* Ga3InN2As2 (R3m, No. 160): HSE06 cell volume (hexagonal axes) 428.6 Å³, number of atoms in the cell 24
* hexagonal Pu2O3: LDA+U volume of the unit cell 70.74 Å³, number of atoms in the cell 5
* TlTaF6 (R-3m): r2SCAN unit cell volume (hexagonal axes, 24 atoms) 406.3 Å³, volume per atom 16.93 Å³
* rock-salt GeSe (Fm-3m, No. 225): LDA cell volume V 167.7 Å³, number of atoms in the cell 8
* AlAgSe2 (P4_2/m, No. 84): vdW-DF2 unit-cell volume (8 atoms) 270.3 Å³
* C8H4Cl2S8 (C2/m, No. 12): r2SCAN+rVV10 conventional cell volume 1352 Å³, number of atoms in the cell 88, volume per atom 15.36 Å³
* NiCo7 (I4/mmm, No. 139): PBEsol (remark: doubtful: it relaxed to a cell whose proportions differ from the given one's by over 8%) unit cell volume (16 atoms) 168.5 Å³
* alpha-B (R-3m): r2SCAN conventional cell volume (hexagonal axes) 259.9 Å³, number of atoms in the cell 36, volume per atom 7.220 Å³
* Ag7AsS6 (P2_13, No. 198): HSE06 volume of the conventional unit cell 1161 Å³, number of atoms in the cell 56, volume per atom 20.74 Å³
* B2NAs (P-3m1, No. 164): LDA unit cell volume (Z = 2) 90.73 Å³
* SnSi4GeC4 (Cm, No. 8): PET-OMAD-S (machine-learned potential) volume of the conventional unit cell 260.2 Å³, number of formula units Z 2, volume per atom 13.01 Å³
* AlGa4N5 (I-4, No. 82): HISS unit-cell volume 219.1 Å³, number of formula units Z 2, volume per atom 10.96 Å³
* wurtzite ZnSe (P63mc): rSCAN cell volume V (4 atoms) 90.49 Å³
* KSnSO4F (P-1, No. 2): r2SCAN+rVV10 unit cell volume (16 atoms) 253.4 Å³
* NiScNdAs2 (P6_3mc, No. 186): r2SCAN volume of the unit cell 198.4 Å³, number of atoms in the cell 10
* PbFe3(P2O7)2 (P21/c): r2SCAN+U unit-cell volume (44 atoms) 526.2 Å³, volume per atom 11.96 Å³